Computed values

| compound | symmetry | functional | result |
|---|---|---|---|
| As1 Pd8 Sb2 | #12 | DFT-r2SCAN | distance to the convex hull 26 meV atom⁻¹; cohesive energy of the solid 4.11 eV/atom; total DOS at the Fermi energy 0.30 per eV per atom; bare electronic specific heat coefficient γ 7.8 mJ/(mol K²); ρ 10.72 g/cm³; formation enthalpy with spin-orbit coupling -0.393 eV/atom |
| Au1 Pd3 Zr8 | #123 | DFT-r2SCAN | distance to the convex hull 2 meV atom⁻¹; cohesive energy of the solid 5.59 eV/atom; total DOS at the Fermi energy 0.58 per eV per atom; bare electronic specific heat coefficient γ 16.3 mJ/(mol K²); ρ 8.49 g/cm³; formation enthalpy with spin-orbit coupling -0.485 eV/atom |
| Ti5Te4 | I4/m | PBEsol+DMFT at 600 K with a fixed double counting | percentage of magnetic-ion-derived states at the poorer edge of the DMFT gap E_g, reported as 0 if E_g is zero or set by a wide band 0.00 %; electronic heat capacity coefficient by DMFT 23.58 mJ/(mol K²) |
| Ga3 Ge2 Ru1 Y3 | #189 | PBEsol+DMFT | linear specific heat coefficient γ 8.721 mJ/(mol K²) |
| MnSbSe4 | P2/m | r2SCAN+rVV10 | phonon entropy at 50 K 28.2 J/(mol K); phonon entropy at 100 K 83.4 J/(mol K); phonon entropy at 200 K 168.6 J/(mol K); phonon entropy at 298 K 224.4 J/(mol K); phonon entropy at 600 K 326.4 J/(mol K); phonon entropy at 1000 K 402.0 J/(mol K) |
| Fe1 V2 | #164 | DFT-r2SCAN | distance to the convex hull 24 meV atom⁻¹; cohesive energy of the solid 4.74 eV/atom; total DOS at the Fermi energy 0.68 per eV per atom; bare electronic specific heat coefficient γ 4.83 mJ/(mol K²); ρ 6.85 g/cm³ |
| Ga3 Pt12 Sb1 | #123 | DFT-r2SCAN | distance to the convex hull 23 meV atom⁻¹; cohesive energy of the solid 5.35 eV/atom; total DOS at the Fermi energy 0.44 per eV per atom; bare electronic specific heat coefficient γ 16.6 mJ/(mol K²); ρ 18.08 g/cm³; formation enthalpy with spin-orbit coupling -0.370 eV/atom |
| C6H10EuN3O11P2 | #15 | r2SCAN+rVV10 | Cv (T = 50 K) 79 J/(mol K); Cv (T = 100 K) 168 J/(mol K); Cv (T = 200 K) 280 J/(mol K); Cv (T = 298 K) 373 J/(mol K); Cv (T = 600 K) 564 J/(mol K); Cv (T = 1000 K) 676 J/(mol K) |